| formula | symmetry | theory | remark | result |
|---|---|---|---|---|
| B2 AuZn | - | LDA | - | unit cell volume (Z = 1) 29.81 Å³ |
| V6MoCr | Cmmm, orthorhombic | r²SCAN | - | cell volume V 214.2 Å³; number of formula units Z 2; volume per atom 13.39 Å³ |
| Pt2CuB | P-3m1, trigonal | mBEEF | - | unit cell volume 51.33 Å³; number of formula units Z 1 |
| Zr2Ta3Ir | R-3m, rhombohedral | PBEsol | - | volume of the unit cell (hexagonal axes) 340.4 Å³; number of formula units Z 3 |
| TiVSi4 | Amm2, orthorhombic | PBEsol | - | unit cell volume 160.6 Å³; number of atoms in the cell 12 |
| TiWS2Se2 | P-3m1 | rev-vdW-DF2 | - | unit cell volume (Z = 1) 117.4 Å³ |
| In3AsP2 | P4mm, tetragonal | PBE | - | unit-cell volume 137.3 Å³; number of formula units Z 1 |
| VMoN2 | P6_3/mmc, hexagonal | r²SCAN | - | conventional cell volume (8 atoms) 76.08 Å³; volume per atom 9.510 Å³ |
| sulfur (S) | P3_121, trigonal | RPBE | doubtful: it relaxed to a cell whose proportions differ from the given one's by over 8% | volume of the unit cell 105.4 Å³; number of atoms in the cell 3 |
| NbMoSe4 | Pmma, orthorhombic | BEEF-vdW | - | unit cell volume (12 atoms) 271.9 Å³; volume per atom 22.66 Å³ |
| Sr4CrN4 | Pnma | r²SCAN | - | conventional cell volume 709.9 Å³; number of formula units Z 4 |
| Ba3Pd4Zn2 | C2/m | r²SCAN | - | unit-cell volume 466.2 Å³; number of atoms in the cell 18 |
| Tm2Mn3Sn5 | Cmc2_1, orthorhombic | PBE | - | volume of the conventional unit cell 868.4 Å³; number of atoms in the cell 40 |
| AgAuSn8 | C222, orthorhombic | HSE06 | - | cell volume (20 atoms) 510.1 Å³; volume per atom 25.50 Å³ |
| layered perovskite distrontium ruthenate | I4/mmm, tetragonal | r²SCAN | - | unit cell volume (Z = 2) 192.1 Å³; volume per atom 13.72 Å³ |
| rutile (titanium dioxide) | - | GFN1-xTB (tight binding) | - | unit cell volume 55.61 Å³; number of formula units Z 2 |